At the optB88-vdW level, brucite MgO$_{2}$H$_{2}$ shows a volume of the unit cell (5 atoms) of 40.75 Å³. At the r2SCAN level, Al$_{2}$B$_{3}$P$_{4}$Sb in R3m shows a cell volume V (hexagonal axes, 30 atoms) of 493.7 Å³. At the r2SCAN+SOC level, Y$_{3}$La$_{2}$ in R$\bar{3}$m shows a unit cell volume (hexagonal axes) of 519.2 Å³ and a number of atoms in the cell of 15. At the r2SCAN level, K2In2I5Br in P1 shows a unit-cell volume of 433.8 Å³ and a number of formula units Z of 1. According to PBE+U, TlVO2 in P212121 has a volume of the unit cell (Z = 4) of 285.4 Å³. At the PBEsol level, Zr$_{2}$Au$_{3}$AgK$_{4}$S$_{8}$ in C2 shows a unit cell volume (36 atoms) of 899.4 Å³ and a volume per atom of 24.98 Å³. According to PBE, AlLuB$_{2}$O$_{6}$ in C2/c has a volume of the unit cell of 347.6 Å³ and a number of formula units Z of 4. At the r2SCAN+U level, CoTlCl$_{3}$ in Pbca shows a cell volume of 998.8 Å³, a number of atoms in the cell of 40 and a volume per atom of 24.97 Å³. According to LDA, K4SnS4 in P-43m has a unit-cell volume of 252.3 Å³, a number of atoms in the cell of 9 and a volume per atom of 28.04 Å³. According to PBEsol, WZn$_{3}$N$_{4}$ in P2$_{1}$ has a volume of the conventional unit cell of 198.9 Å³ and a number of atoms in the cell of 16. At the SevenNet-l3i5 (machine-learned potential) level, Ga$_{5}$B$_{2}$As$_{4}$Sb$_{3}$ in R3m shows a volume of the unit cell (hexagonal axes) of 961.3 Å³ and a number of formula units Z of 3. According to r2SCAN+rVV10, KSe in Immm has a unit-cell volume of 285.8 Å³, a number of atoms in the cell of 8 and a volume per atom of 35.72 Å³. At the r2SCAN+rVV10 level, TiAsS in Immm shows a conventional cell volume (12 atoms) of 199.8 Å³. According to r2SCAN, SnFeZnO$_{4}$ in Imma has a unit-cell volume of 328.2 Å³ and a number of formula units Z of 4. At the r2SCAN level, SnSi$_{5}$N$_{8}$ in Pm shows a volume of the unit cell (14 atoms) of 158.2 Å³ and a volume per atom of 11.30 Å³. At the r2SCAN level, SnTiLi$_{8}$O$_{8}$ in Amm2 shows a unit cell volume (36 atoms) of 364.8 Å³. According to PBEsol, LuY$_{3}$B$_{4}$ in Cm has a cell volume V (Z = 2) of 277.5 Å³. At the PBEsol level, CuCo in Pmma shows a unit cell volume (4 atoms) of 43.65 Å³. According to r2SCAN+U, Ni$_{3}$GeV$_{4}$O$_{16}$ in P2/m has a unit-cell volume of 270.5 Å³ and a number of atoms in the cell of 24. At the PBEsol level, ScCu4Au in F-43m shows a volume of the conventional unit cell of 324.0 Å³ and a number of atoms in the cell of 24. At the PBEsol level, ZnPb$_{3}$Te$_{4}$ in Cmmm shows a volume of the unit cell (Z = 2) of 490.9 Å³ and a volume per atom of 30.68 Å³. At the r2SCAN level, Sr5N2SeS in Cm shows a unit-cell volume (18 atoms) of 467.4 Å³ and a volume per atom of 25.97 Å³. According to rVV10, In$_{2}$SSe$_{2}$ in R$\bar{3}$m has a cell volume V (hexagonal axes) of 380.7 Å³ and a number of formula units Z of 3. According to HSE06, Al$_{2}$Pt$_{3}$Mo in P4/mmm has a cell volume V of 86.74 Å³, a number of atoms in the cell of 6 and a volume per atom of 14.46 Å³.